Calculated properties

GGA-PBE predicts that trigonal Ge5C3 [#156] has a unit cell volume (8 atoms) of 118.1 Å³. r²SCAN predicts that rhombohedral Ba2NF [#166] has a unit cell volume (hexagonal axes) of 274.6 Å³ and a number of formula units Z of 3. GGA-PBEsol predicts that orthorhombic PbSnHgTe3 [#44] has a unit cell volume (12 atoms) of 362.9 Å³. GGA-PBEsol gives orthorhombic Pt2GeSi [#31] a unit cell volume of 124.2 Å³, a number of formula units Z of 2 and a volume per atom of 15.53 Å³. PET-MAD-S 1.6 (machine-learned potential) gives cubic Na4BrF3 [#221] a unit cell volume of 134.3 Å³ and a number of formula units Z of 1. MACE-MPA-0 (machine-learned potential) predicts that triclinic La4Se3S5 [#1] has a unit cell volume (12 atoms) of 291.7 Å³. r²SCAN predicts that monoclinic Ce3TiO8 [#12] has a unit cell volume of 296.7 Å³, a number of atoms in the cell of 24 and a volume per atom of 12.36 Å³. HSE predicts that MgSc2Se4 [P-42m] has a unit cell volume of 206.4 Å³ and a number of atoms in the cell of 7. GGA-PBEsol gives cubic VMo3 [#225] a unit cell volume (Z = 4) of 235.0 Å³. r2SCAN+rVV10 predicts that tetragonal Fr2AgBr4 [#139] has a unit cell volume (14 atoms) of 522.3 Å³. GGA-PBEsol predicts that rhombohedral KTiPCl [#160] has a unit cell volume (hexagonal axes) of 260.8 Å³, a number of atoms in the cell of 12 and a volume per atom of 21.73 Å³. r2SCAN+rVV10 predicts that hexagonal MgCdCl2 [#194] has a unit cell volume of 213.8 Å³ and a number of atoms in the cell of 8. PET-MAD-S 1.6 (machine-learned potential) gives trigonal InGaAlSb3 [#156] a unit cell volume (6 atoms) of 186.6 Å³. GGA-PBE predicts that monoclinic Sc2InAl2N5 [#12] has a unit cell volume of 212.3 Å³, a number of formula units Z of 2 and a volume per atom of 10.62 Å³. GGA-PBEsol predicts that monoclinic NbTi3O8 [#10] has a unit cell volume (Z = 1) of 127.7 Å³ and a volume per atom of 10.64 Å³. optPBE-vdW gives rhombohedral Ga2SeTe2 [#166] a unit cell volume (hexagonal axes) of 395.3 Å³, a number of atoms in the cell of 15 and a volume per atom of 26.36 Å³.